Crystal	Symmetry	Functional	Result
PtNiCuAl3	P4mm	optB88-vdW	cell volume 80.97 Å³; number of formula units Z 1; volume per atom 13.50 Å³
low cristobalite (SiO2)	-	BKS (force field)	volume of the conventional unit cell (12 atoms) 158.1 Å³; volume per atom 13.18 Å³
CuPt-ordered In0.5Ga0.5P	-	GFN1-xTB (tight binding)	cell volume (hexagonal axes) 289.4 Å³; number of atoms in the cell 12; volume per atom 24.12 Å³
Rb2TlFeCl6	R-3m, No. 166	r²SCAN+U+rVV10	cell volume (hexagonal axes, 30 atoms) 920.7 Å³
Ba4Ni	Fdd2	PET-OMat-S (machine-learned potential)	unit cell volume (Z = 8) 2058 Å³
rhombohedral Bi2Se3	-	PET-OMAD-S+D3(BJ) (machine-learned potential)	cell volume (hexagonal axes) 398.5 Å³; number of atoms in the cell 15
rock-salt YS	-	DFT (r2SCAN)	unit-cell volume 168.7 Å³; number of atoms in the cell 8
SnSe	P3m1, No. 156	r²SCAN+rVV10	cell volume V 60.82 Å³; number of formula units Z 1; volume per atom 30.41 Å³